First-principles data

Calculations on Li11Sm3Os2 in P4/mmm with r2SCAN (remark: 4f moments left out) yield a total spin moment per formula unit of 0.00 μB.
With r2SCAN+rVV10, we obtain for SrCO3·H2O in Cmcm a magnetic moment of 0.00 μB per formula unit.
With r2SCAN+rVV10, we obtain for Hg3BeS4 in P3_1 a net moment of 0.00 μB per formula unit.
With r2SCAN, we obtain for LiMn2IrPt2 in P4/mmm (remark: the magnetic order is undecided) a net magnetic moment of 0.00 μB per formula unit.